When C2KN2O2Re (space group P4/mmm) is calculated with r2SCAN, the volume of the unit cell is 134.9 Å³ and the number of formula units Z is 1. We ran r2SCAN on CoPd2Pt6 (space group P-6m2) and found that its volume of the unit cell (9 atoms) is 135.0 Å³. When V4SiSnC2 (space group P-6m2) is calculated with PBEsol, the volume of the unit cell is 96.37 Å³ and the number of formula units Z is 1. We ran SevenNet-0 (machine-learned potential) on Hg2SeTe (space group P3m1) and found that its volume of the unit cell is 136.0 Å³ and its number of formula units Z is 1. We ran PBEsol on CoNi2Cu3Al6 (space group Pm) and found that its volume of the unit cell is 146.1 Å³ and its number of atoms in the cell is 12. When La2O11Ti4 (space group C2/m) is calculated with r2SCAN, the volume of the unit cell (Z = 2) is 410.7 Å³. When F3HSi (space group Cmm2) is calculated with optB86b-vdW, the volume of the unit cell is 308.0 Å³ and the number of atoms in the cell is 20. When Ti5Co6Cu (space group Immm) is calculated with r2SCAN, the volume of the unit cell (Z = 2) is 297.9 Å³. We ran rev-vdW-DF2+U on Cu2InGaO4 (space group P-3m1) and found that its volume of the unit cell (8 atoms) is 100.2 Å³. When Nb5PtRh4 (space group P4/mmm) is calculated with r2SCAN, the volume of the unit cell (10 atoms) is 157.3 Å³ and the volume per atom is 15.73 Å³. When monoclinic Ba2O4Ti is calculated with LDA, the volume of the unit cell (Z = 4) is 467.6 Å³. We ran BLYP on AlCTi2 MAX phase and found that its volume of the unit cell (Z = 2) is 115.7 Å³. We ran rev-vdW-DF2 on Mo4SSeTe6 (space group P3m1) and found that its volume of the unit cell is 284.0 Å³ and its number of formula units Z is 1. When AlGaSeTe2 (space group Cmc2_1) is calculated with r2SCAN+D3(BJ), the volume of the unit cell (Z = 4) is 537.6 Å³ and the volume per atom is 26.88 Å³. We ran r2SCAN+rVV10 on B2Co3Zr (space group P6/mmm) and found that its volume of the unit cell is 60.49 Å³ and its number of formula units Z is 1. We ran PBE on AlAs2Ga2Sb (space group Imm2) and found that its volume of the unit cell is 309.5 Å³ and its number of formula units Z is 2. We ran SevenNet-l3i5 (machine-learned potential) on GeZr2O6 (space group Immm) and found that its volume of the unit cell (Z = 2) is 193.9 Å³ and its volume per atom is 10.77 Å³. When In2AlAs2Sb (space group Imm2) is calculated with PET-MAD-S 1.6+D3(BJ) (machine-learned potential), the volume of the unit cell is 338.1 Å³, the number of formula units Z is 2 and the volume per atom is 28.17 Å³. When ZnIn22SnO32 (space group R3m) is calculated with r2SCAN+rVV10, the volume of the unit cell (hexagonal axes) is 2347 Å³ and the number of atoms in the cell is 168. We ran PBEsol on TbTi4N6 (space group Cmcm) and found that its volume of the unit cell is 454.1 Å³ and its number of formula units Z is 4. When O6PtSr4 (space group R-3c) is calculated with r2SCAN, the volume of the unit cell (hexagonal axes, 66 atoms) is 980.1 Å³. When KS3Sn (space group P-1) is calculated with r2SCAN+rVV10, the volume of the unit cell is 262.6 Å³, the number of atoms in the cell is 10 and the volume per atom is 26.26 Å³. When Ba2Sr3Al9 (space group R-3m) is calculated with r2SCAN, the volume of the unit cell (hexagonal axes, Z = 3) is 1109 Å³. We ran r2SCAN on SrCN2 (space group Pnnm) and found that its volume of the unit cell is 678.8 Å³ and its number of formula units Z is 10.